SrPtGa2Si (space group I4mm) (at 2.5 GPa) was studied in LDA, where its N(E) within ~0.2 eV of E$_{F}$ equals 0.391 states/eV per atom. BaAgSb2 (space group P4/nmm) was studied in r2SCAN+rVV10, where its average Bader volume of Ba equals 28.3 Å³, its average Bader volume of Ag equals 21.3 Å³ and its average Bader volume of Sb equals 36.2 Å³.